Crystal	Space group	Theory	Result
Ba7H12F2	P-6	DFT-r2SCAN	cell volume V (Z = 1) 382.4 Å³; volume per atom 18.21 Å³
CaLaAg4	#44	DFT-r2SCAN	cell volume V (12 atoms) 285.4 Å³
V3GeN	#63	DFT-r2SCAN	cell volume V 234.6 Å³; number of atoms in the cell 20
Tl2ZnSnS4	#121	r2SCAN+rVV10	cell volume V 388.5 Å³; number of formula units Z 2; volume per atom 24.28 Å³
NbMo2Pt	#40	PET-MAD-S 1.6 (machine-learned potential)	cell volume V 256.9 Å³; number of formula units Z 4
MnP-type ZrTe	Pnma	DFT-PBEsol	cell volume V 190.1 Å³; number of atoms in the cell 8
Sr2ZrTaO6	#123	DFT-PBEsol	cell volume V (Z = 1) 135.6 Å³
RhSnTe	P21/c	MACE-MPA-0 (machine-learned potential)	cell volume V 275.6 Å³; number of atoms in the cell 12
Y2CSe	#166	r2SCAN+rVV10	cell volume V (hexagonal axes, Z = 3) 240.2 Å³
Zr2NbMn8Al	#156	SevenNet-0 (machine-learned potential)	cell volume V 163.1 Å³; number of formula units Z 1
orthorhombic diarsenic pentoxide	-	revPBE	cell volume V 367.1 Å³; number of formula units Z 4; volume per atom 13.11 Å³
Hg4S3Te	Pmn21	HISS+SOC	cell volume V 434.9 Å³; number of formula units Z 2; volume per atom 27.18 Å³
FrBiO3	#148	DFT-r2SCAN	cell volume V (hexagonal axes, 30 atoms) 652.5 Å³; volume per atom 21.75 Å³
BaNiIrSi2	#119	DFT-PBEsol	cell volume V 193.0 Å³; number of formula units Z 2
Nb3TiO8	#65	DFT-r2SCAN	cell volume V 275.0 Å³; number of atoms in the cell 24; volume per atom 11.46 Å³
Th2Fe17	#166	DFT-r2SCAN	cell volume V (hexagonal axes) 804.8 Å³; number of atoms in the cell 57; volume per atom 14.12 Å³
Ruddlesden-Popper barium orthoplumbate	#139	rev-vdW-DF2	cell volume V 255.2 Å³; number of formula units Z 2; volume per atom 18.23 Å³
BeZn3Te4	#121	DFT-r2SCAN	cell volume V (16 atoms) 428.4 Å³
ordered WRu3Si0.5Ge1.5	#107	PET-OMat-S (machine-learned potential)	cell volume V (24 atoms) 336.8 Å³; volume per atom 14.03 Å³
ZnSbP	#156	DFT-r2SCAN	cell volume V (Z = 1) 60.09 Å³
Pt5Si	#2	HSE12s	cell volume V (Z = 1) 89.30 Å³; volume per atom 14.88 Å³
BaSrHgP2	#36	DFT (LDA)	cell volume V (20 atoms) 535.6 Å³
SrSnZnSb2	Cmc21	DFT-PBEsol	cell volume V (Z = 4) 561.5 Å³
Cu2AlBS4	#42	DFT-r2SCAN	cell volume V (Z = 4) 515.3 Å³
La3Zn4Al2	#12	DFT-r2SCAN	cell volume V 424.1 Å³; number of formula units Z 2; volume per atom 23.56 Å³
Mg3Zn2O5	I4/mmm	DFT (LDA)	cell volume V 184.7 Å³; number of formula units Z 2
NaEuW2O8	#82	DFT-r2SCAN	cell volume V (24 atoms) 311.8 Å³; volume per atom 12.99 Å³
ordered CdTe0.75Se0.25	#215	bond-order (force field)	cell volume V 258.5 Å³; number of atoms in the cell 8
AgCu2Al4	I4/mmm	DFT-r2SCAN	cell volume V 215.3 Å³; number of atoms in the cell 14
Sr4PdO6	#167	DFT-r2SCAN	cell volume V (hexagonal axes, 66 atoms) 974.2 Å³; volume per atom 14.76 Å³
Fe7Co5Ni2	Cmmm	MEAM (force field)	cell volume V (28 atoms) 326.0 Å³
TiBr4 (titanium tetrabromide)	#205	HSE06+D3	cell volume V (40 atoms) 1334 Å³